crystal & case & method & index of refraction of the film at 248 nm & Im(ñ) of the film at 248 nm \\
\hline
shandite-type Sn2Ni3S2 & gap: HSE06, wavelength: 248, period: 100, width: 30, height: 225 & r2SCAN+rVV10, with independent particles & 2.18 & 1.83 \\